First-principles data

At the r²SCANh level, rhombohedral Mg₃CdZn₄Si₆As₁₂S₂ (space group R3, no. 146) shows a magnetic moment per formula unit of 0.00 μB.
At the r²SCAN+rVV10 level, SrCdHf2O6 (space group Imm2) shows a total magnetic moment of 0.00 μB per formula unit.
At the r²SCAN level, CuSb2 (space group Pa-3) shows a magnetic moment of 0.00 μB/formula unit.
According to r²SCAN, tetragonal Mg₅SeS₄ (space group I4/mmm, no. 139) has a net moment per formula unit of 0.00 μB.
According to PW91, L12 Fe₃Ni has a net magnetic moment of 5.89 μB per formula unit.
At the r²SCAN+U level, trigonal RbPuSnI₆ (space group P312, no. 149) shows a magnetic moment of 5.00 μB/formula unit.
According to r²SCAN+rVV10, hexagonal CaCoOTe (space group P6₃mc, no. 186) has a net moment per formula unit of 0.00 μB.
At the r²SCAN level, hexagonal La₃Au₅Si₂ (space group P-6m2, no. 187) shows a total magnetic moment of 0.00 μB per formula unit.